DFT (r2SCAN) gives tetragonal RbF₂ [I4/mmm] a formation energy of -2.04 eV per atom. PET-OMat-S (machine-learned potential) gives rhombohedral ordered In₀.₅Al₀.₅N [R3m] a formation energy of -0.59 eV per atom. DFT (LDA) gives NbWMo2Se8 [Pmm2] (remark: doubtful: it includes the strain energy of another functional's geometry) a formation energy of -0.72 eV per atom. r2SCANh gives orthorhombic Li₂SiO₃ [Cmc2₁] a formation energy of -2.76 eV per atom. In experiments on it, the formation enthalpy is -2.8469 eV/atom (298 K). r2SCAN+U predicts that monoclinic Na₂Mn₅Ge₂O₁₀ [C2] has a formation energy of -1.93 eV per atom. r2SCAN+rVV10 gives tetragonal USbTe [P4/nmm] a formation energy of -0.92 eV per atom. DFT-PBE gives hexagonal TiMoN₂ [P-6m2] a formation energy of -1.03 eV per atom. r2SCAN+U predicts that cubic ordered K₀.₅Na₀.₅MgF₃ [Fm-3m] has a formation energy of -3.53 eV per atom. r2SCAN+rVV10 predicts that HfZrCl6 [P-31m] has a formation energy of -2.08 eV per atom. DFT-PBE predicts that TiNbC2 [I41/amd] (remark: doubtful: it includes the strain energy of another functional's geometry) has a formation energy of -0.79 eV per atom. r2SCAN+rVV10 gives tetragonal HfV₂C [P4/nmm] a formation energy of -0.50 eV per atom. hybrid DFT (HSE06) predicts that trigonal Ba₃Bi₂TeO₉ [P-3m1] has a formation energy of -1.89 eV per atom. DFT (r2SCAN) predicts that tetragonal Nb₄Tc₃Si [P4mm] has a formation energy of -0.32 eV per atom. DFT (r2SCAN) gives tetragonal Cs₄Na₃NbAs₄ [P-42m] a formation energy of -0.67 eV per atom. PBE+U predicts that monoclinic CoMn₂F₆ [C2/m] has a formation energy of -2.78 eV per atom. DFT (r2SCAN) gives Sc3HfC2 [R-3m] a formation energy of -0.61 eV per atom.